Computed values

HSE06 predicts that tetragonal ordered NaI₀.₂Br₀.₈ [I4/mmm, No. 139] has a computed energy band gap of 4.96 eV.
r2SCAN gives orthorhombic Mg₃RhCu [Cmcm, No. 63] a G-modulus of 36.0 GPa, a Young's modulus of 93.0 GPa, a Poisson's ratio of 0.29, a mass density of 4.90 g cm⁻³, a bulk modulus −V(∂P/∂V) of 72.2 GPa and a universal anisotropy index (5G_V/GR + KV/KR − 6) of 3.2.
r2SCAN predicts that tetragonal MgTi₂Co₃ [P4/mmm, No. 123] has a fractional change in magnetic moment per fractional change in volume of 2.48 and a bulk modulus −V(∂P/∂V) of 112 GPa.
HSE06 gives Sb substituting for Ge in hexagonal Zr₅Ge₃ [P6₃/mcm, No. 193] (1 of 12 replaced) a substitutional energy of 0.31 eV.
r2SCAN gives tetragonal TaO(PO₄) [P4/n, No. 85] a root-mean-square displacement of tantalum along the c axis at 298 K of 0.051 Å, a u_rms,⊥c(Ta, 298 K) of 0.055 Å, a root-mean-square displacement of phosphorus along the c axis at 298 K of 0.067 Å, a u_rms,⊥c(P, 298 K) of 0.058 Å, a root-mean-square displacement of oxygen along the c axis at 298 K of 0.085 Å and a u_rms,⊥c(O, 298 K) of 0.092 Å.
r2SCAN gives tetragonal CaCoN (100) [P4₂/mmc, No. 131] (Co₂N-terminated, with Ca₂N beneath, from the bulk band edges) an E_vac − E_VBM of 4.50 eV.
LDA gives MgScIr4 [F-43m] an incompressibility of 249 GPa.
MS2 predicts that hexagonal Pr₃Ga₃Ge₂O₁₀S₃ [P6̄2c, No. 190] has an a of 10.089 Å and a c-axis lattice parameter of 7.381 Å.